Calculated properties

HfZr2CrN4 in C2/m, no. 12 | PBEsol | unit cell volume (16 atoms) 174.0 Å³
CsCl-type CsAu in Pm-3m | PET-OMat-S (machine-learned potential) | unit cell volume (2 atoms) 83.67 Å³